| Compound | Space group | Functional | Result |
|---|---|---|---|
| monoclinic Fe₂AgRbCl₈ | C2/m | r2SCAN+U+rVV10 | m*_h,b 8.5 m0; hole effective mass perpendicular to the bc plane 16 m0; m_h* (∥ c) 23 m0 |
| GaInO₃ II | - | r2SCAN | hole eff. mass (ab plane) 4.1 m0; m_h* (∥ c) 1.5 m0 |
| orthorhombic VCuCs₂S₄ | Fddd | r2SCAN+rVV10 | hole effective mass along [100] 0.91 m0; m*_h,b 5.0 m0; m_h* (∥ c) 43 m0 |
| monoclinic HfMn₂Se₆ | C2/m | r2SCAN+rVV10 | effective mass of holes along c* 0.48 m0; hole effective mass along [100] 0.60 m0; m*_h,b 0.67 m0 |
| triclinic WGdO₄Br | P1̄ | r2SCAN | hole effective mass along [100] 0.40 m0 |
| C10H14MgN4O8 | P-1 | r2SCAN+rVV10 | hole mass m_h at 7 degrees from [111̄] 8.7 m0; hole mass m_h at 4 degrees from [11̄0] 16 m0 |
| K3RhO3 | P-1 | r2SCAN | hole mass m_h at 15 degrees from [101̄] 38 m0 |
| LaNb3O9 | C2/m | r2SCAN | m* of holes at 6° from the normal to (001) 1.9 m0; m*_h,b 2.6 m0; valence-band hole effective mass at an angle of 6° to a 3.0 m0 |
| orthorhombic InAsO₃ | Pnma | r2SCAN | hole effective mass along [100] 1.8 m0; m_h* (∥ c) 3.2 m0; m*_h,b 4.2 m0 |
| Tl3La(BO3)4 | R32 | r2SCAN | hole eff. mass (ab plane) 2.3 m0; m_h* (∥ c) 6.0 m0 |
| CsAsSe2 | Pbca | r2SCAN+rVV10 | m*_h,b 0.63 m0; hole effective mass along [100] 1.1 m0; m_h* (∥ c) 1.9 m0 |
| triclinic C₃₀H₄₄N₂O₄ | P1̄ | r2SCAN+rVV10 | hole effective mass at 18° from the normal to the ac plane 0.63 m0; valence-band hole effective mass at an angle of 18° to a 12 m0 |
| rhombohedral CeRb₂Te₃O₁₂ | R3̄m | r2SCAN | hole eff. mass (ab plane) 3.8 m0; m_h* (∥ c) 1.3 m0 |
| monoclinic ZnLi₂GeS₄ | Pc | r2SCAN | m*_h,b 0.76 m0; m* of holes at 5° from the normal to (001) 2.0 m0; valence-band hole effective mass at an angle of 5° to a 2.2 m0 |
| NiGaTeO6 | P-31c | r2SCAN+U | hole eff. mass (ab plane) 3.9 m0; m_h* (∥ c) 1.0 m0 |
| rhombohedral IrNdBa₃O₆ | R3̄c | r2SCAN | hole eff. mass (ab plane) 4.4 m0; m_h* (∥ c) 5.1 m0 |